According to r²SCAN+rVV10, Ag3VSeS3 (space group R3m) has a vibrational entropy (50 K) of 60.0 J/(mol K), a vibrational entropy (100 K) of 124.0 J/(mol K), a vibrational entropy (200 K) of 223.2 J/(mol K), a vibrational entropy (298 K) of 292.8 J/(mol K), a vibrational entropy (600 K) of 425.6 J/(mol K) and a vibrational entropy (1000 K) of 526.4 J/(mol K).